Computed values

r2SCAN+rVV10 shifted to the HSE06 gap run on Cs8Sb2Se in Immm finished: refractive index at long wavelengths = 2.44, electronic permittivity = 5.97, refractive index at 589 nm = 3.26, birefringence at long wavelengths = 0.107, birefringence at 589 nm = 1.001, onset of direct absorption at 1 per μm = 1.56 eV
r2SCAN shifted to the HSE06 gap run on Cs2Mo2O5(HAsO4)2·H2O in P-1 finished: refractive index at long wavelengths = 1.78, electronic permittivity = 3.15, refractive index at 589 nm = 1.81, birefringence at long wavelengths = 0.099, birefringence at 589 nm = 0.109, Abbe number = 32